Computed values

[r2SCAN] hcp MoH: unit cell volume (4 atoms) = 34.83 Å³, volume per atom = 8.709 Å³
[PET-OMat-S (machine-learned potential)] Ti2NbSn (space group Fm-3m): unit cell volume (16 atoms) = 287.9 Å³, volume per atom = 18.00 Å³
[PBE] TmAg2B2C (space group I4/mmm): unit cell volume = 168.4 Å³, number of atoms in the cell = 12
[HSE06] Zn2ScAl3O8 (space group R-3m): unit cell volume (hexagonal axes, 42 atoms) = 421.0 Å³, volume per atom = 10.02 Å³